DFT results

At the r2SCAN+rVV10 level, C<sub>30</sub>H<sub>22</sub> [P-1, #2] shows a splitting of the top two valence bands of 0.43 eV.
According to r2SCAN+rVV10, C6H14N4O6 [P21/c] has a splitting of the top two valence bands of 0.00 eV.